Computed values

| formula | symmetry | method | bare plasma frequency ωpl [eV] | RMS Fermi velocity [×10⁵ m/s] | interconnect figure of merit ρλ [×10⁻¹⁶ Ω m²] | minimum unscreened plasma frequency [eV] | Drude plasma energy (maximum over directions) [eV] | ρ × λ (best axis) [×10⁻¹⁶ Ω m²] |
|---|---|---|---|---|---|---|---|---|
| Sr-Ni-Ga compound SrNiGa | C2/m, monoclinic | r²SCAN | 3.75 | 4.31 | 16.2 | 2.61 | 4.80 | 10.9 |
| Sc-Ga compound ScGa4 | Imma, orthorhombic | r²SCAN | 4.63 | 7.07 | 17.3 | 4.09 | 5.45 | 13.0 |
| Mg-Ti-Pd-Al compound MgTiPd2Al2 | P-3m1, trigonal | r²SCAN | 3.90 | 3.98 | 14.0 | 3.54 | 4.53 | 11.0 |
| Ca-Ni-Cu compound Ca3Ni7Cu2 | R-3m, rhombohedral | r²SCAN | 2.85 | 2.51 | 17.1 | 2.51 | 3.01 | 15.2 |
| Hf5O2N5 | C2/m, monoclinic | r²SCAN | 2.99 | 7.20 | 40.3 | 1.48 | 4.51 | 18.2 |
| silver aluminum fluoride Ag6AlF8 | P-3m1, trigonal | r²SCAN | 2.36 | 5.95 | 52.5 | 1.54 | 2.68 | 40.7 |
| V-Pd-Pt compound V3Pd6Pt2 | P-1, triclinic | r²SCAN | 2.13 | 1.69 | 20.2 | 1.91 | 2.43 | 16.5 |
| Y-Sn-Bi compound YSnBi | Cmcm, orthorhombic | r²SCAN+rVV10 | 5.38 | 9.80 | 18.5 | 2.77 | 6.47 | 13.9 |
| yttrium zirconium germanide YZrGe4 | Amm2, orthorhombic | r²SCAN | 3.98 | 6.81 | 23.1 | 2.17 | 4.74 | 16.0 |
| Sc4Pt3 | R-3 | r²SCAN | 2.36 | 2.44 | 23.4 | 2.25 | 2.42 | 22.4 |
| Ti2AsTe2 | R-3m, rhombohedral | r²SCAN+rVV10 | 3.18 | 4.46 | 22.7 | 1.76 | 3.68 | 17.0 |
| Ti-Fe compound Ti3Fe5 | P4/mmm, tetragonal | r²SCAN | 4.30 | 3.50 | 9.98 | 4.18 | 4.36 | 9.32 |
| Ca-Y compound Ca2Y | Cmcm, orthorhombic | r²SCAN | 1.55 | 1.95 | 43.6 | 1.30 | 1.77 | 35.4 |
| Ag6BO8S | I4_1/amd, tetragonal | r²SCAN | 0.81 | 1.07 | 93.1 | 0.65 | 1.05 | 73.1 |
| lanthanum ruthenium palladium arsenide La2RuPd3As4 | P-4m2, tetragonal | r²SCAN | 2.72 | 4.37 | 32.0 | 2.32 | 2.90 | 27.8 |
| Y-Ag-Zn-Ga compound YAgZnGa2 | I-4m2, tetragonal | r²SCAN | 5.96 | 8.84 | 13.1 | 5.42 | 6.93 | 9.68 |
| Ca6Ag3Ge5 | Cm | r²SCAN | 2.23 | 3.26 | 38.8 | 0.72 | 3.30 | 18.4 |
| niobium vanadium boride NbVB4 | P6/mmm, hexagonal | r²SCAN | 6.53 | 6.18 | 7.36 | 6.42 | 6.58 | 7.22 |
| barium aluminum tin telluride Ba2AlSnTe5 | Cmc2_1, orthorhombic | r²SCAN+rVV10 | 1.61 | 3.28 | 66.4 | 0.65 | 2.01 | 41.3 |
| strontium copper silver germanide Sr2Cu3AgGe4 | P-4m2, tetragonal | r²SCAN | 5.55 | 7.72 | 12.7 | 4.76 | 5.90 | 11.2 |
| hafnium zirconium antimonide Hf2Zr3Sb3 | P6_3/mcm, hexagonal | r²SCAN | 2.50 | 2.83 | 25.1 | 2.06 | 3.21 | 17.0 |
| Ba-Ag-In-Ga compound Ba2AgIn4Ga3 | P-4m2, tetragonal | r²SCAN | 3.74 | 6.61 | 24.5 | 2.70 | 4.17 | 19.9 |
| La-Zn-Ga-Al compound La2Zn4GaAl3 | P-4m2, tetragonal | r²SCAN | 4.70 | 7.51 | 17.5 | 3.94 | 5.04 | 15.8 |
| Ca5Al2Bi | I4/mcm | r²SCAN | 1.67 | 2.55 | 49.0 | 1.59 | 1.71 | 46.2 |
| Pd-Pt-Cu compound PdPtCu2 | P4/mmm, tetragonal | r²SCAN | 6.58 | 5.78 | 7.88 | 6.55 | 6.59 | 7.51 |
| Ca2Pt2Au | C2/c | r²SCAN | 3.40 | 6.03 | 26.9 | 2.94 | 3.83 | 22.0 |
| nickel cobalt sulfide Ni2CoS4 | Imma, orthorhombic | r²SCAN | 3.01 | 3.34 | 19.3 | 2.95 | 3.05 | 18.2 |
| Rh2Sb | Pnma | r²SCAN | 2.45 | 2.49 | 21.7 | 2.12 | 2.74 | 18.0 |
| hafnium palladium silicide Hf2PdSi2 | Immm, orthorhombic | r²SCAN | 4.59 | 5.33 | 12.9 | 3.84 | 5.05 | 10.7 |
| lanthanum ditelluride | P4/nmm, tetragonal | r²SCAN+rVV10 | 4.69 | 12.5 | 28.8 | 0.28 | 5.74 | 19.3 |
| Mg-Ta-Ru compound MgTaRu2 | P4/mmm, tetragonal | r²SCAN | 5.22 | 5.66 | 11.2 | 4.32 | 5.62 | 10.3 |
| Ga2Ir2FeTi2Mg | P-4m2, tetragonal | r²SCAN | 2.45 | 2.71 | 23.4 | 2.40 | 2.47 | 23.0 |